Crystal & Symmetry & Method & Result \\
\hline
monoclinic NH$_4$N$_2$SO$_2$F$_5$ & P2$_1$/m, #11 & r2SCAN+rVV10 & splitting of the top two valence bands 0.00 eV \\
Zr3Rh2PdZn3 & P-62m & r2SCAN & phonon energy ħω below which 50% of the resistivity ρ(77 K) arises 12 meV \\
CaNiO3 & P63mc & r2SCAN+U and r2SCAN & average high-frequency dielectric constant ε$_∞$ 5.83 \\
triclinic C$_{13}$H$_{32}$Br$_2$N$_2$O$_2$ & P1, #1 & r2SCAN with spin–orbit coupling & valence-band spin-splitting energy 89 meV; spin splitting Δ$_{CB}$ 0.00 meV \\